Ga5N2P2As [Imm2] by LDA -> unit cell volume (20 atoms) 325.4 Å³, volume per atom 16.27 Å³
tetragonal CdHgTe2 [P4/mmm] by MACE-MPA-0 (machine-learned potential) -> unit-cell volume 117.6 Å³, number of atoms in the cell 4, volume per atom 29.39 Å³
tetragonal IrRh6Cd [P4/mmm] by PET-OMAD-S (machine-learned potential) -> cell volume 113.0 Å³, number of formula units Z 1, volume per atom 14.12 Å³
rhombohedral TaNi4Al3 [R-3m] by r2SCAN -> unit cell volume (hexagonal axes) 299.0 Å³, number of formula units Z 3
NbPt5Si [P4/mmm] by r2SCAN -> unit cell volume (Z = 1) 108.9 Å³, volume per atom 15.55 Å³
monoclinic (NH4)2Mn3(P2O7)2·2H2O [P2_1/c] by r2SCAN+U+rVV10 -> cell volume (74 atoms) 716.3 Å³
Hf6Co7Ga16 [Fm-3m] by r2SCAN -> unit cell volume (116 atoms) 1694 Å³
tetragonal Mg2Co5InB2 [P4/mbm] by r2SCAN -> unit-cell volume (20 atoms) 230.2 Å³, volume per atom 11.51 Å³
orthorhombic FeNi3B4 [Pmm2] by PBEsol -> cell volume (Z = 1) 62.44 Å³, volume per atom 7.805 Å³
cubic BAs [F-43m] by r2SCAN+rVV10 -> unit cell volume 108.9 Å³, number of atoms in the cell 8, volume per atom 13.61 Å³
YBCO (YBa2Cu3O7) by PBE -> volume of the unit cell 181.2 Å³, number of atoms in the cell 13
orthorhombic HfSi [Cmmm] by MACE-MPA-0 (machine-learned potential) -> unit cell volume (4 atoms) 71.59 Å³, volume per atom 17.90 Å³